{"formula": "CuSn3O4", "sg": "P4mm", "xc": "DFT-LDA", "unit cell volume [Å³]": 124.1, "number of atoms in the cell": 8, "volume per atom [Å³]": 15.51}
{"formula": "LaY₂HfO", "sg": "P4/mmm", "xc": "GGA-PBEsol", "unit cell volume [Å³]": 112.8, "number of atoms in the cell": 5, "volume per atom [Å³]": 22.56}
{"formula": "ZnCd₅O₆", "sg": "R32", "xc": "HSE", "unit cell volume (hexagonal axes) [Å³]": 535.8, "number of atoms in the cell": 36}
{"formula": "NaAgCaSnS₄", "sg": "I4̄", "xc": "GGA-PBEsol", "unit cell volume (16 atoms) [Å³]": 422.0, "volume per atom [Å³]": 26.38}
{"formula": "CaCu₂Te₂", "sg": "P3̄m1", "xc": "SevenNet-0 (machine-learned potential)", "unit cell volume (Z = 1) [Å³]": 122.7}
{"formula": "CaCu₂SiTe₄", "sg": "I4̄2m", "xc": "DFT-LDA", "unit cell volume (16 atoms) [Å³]": 453.7}
{"formula": "Lu₂Rh₂Sb", "sg": "Immm", "xc": "optB88-vdW", "unit cell volume [Å³]": 204.1, "number of atoms in the cell": 10, "volume per atom [Å³]": 20.41}
{"formula": "In₃AsSb₂", "sg": "I4̄m2", "xc": "OFR2", "unit cell volume [Å³]": 386.9, "number of formula units Z": 2}
{"formula": "alpha-carbon monoxide", "xc": "r2SCAN+D3(BJ)", "unit cell volume (Z = 4) [Å³]": 158.9}
{"formula": "ZrSiSe (zirconium silicon selenide)", "sg": "I4/mmm", "xc": "r²SCAN", "unit cell volume (Z = 4) [Å³]": 241.6, "volume per atom [Å³]": 20.13}
{"formula": "Ag₆AsPO₈", "sg": "P23", "xc": "GGA-PBE", "unit cell volume (16 atoms) [Å³]": 234.7, "volume per atom [Å³]": 14.67}
{"formula": "Cd2Be4Se3S3", "sg": "P1", "xc": "r²SCAN", "unit cell volume [Å³]": 226.7, "number of atoms in the cell": 12}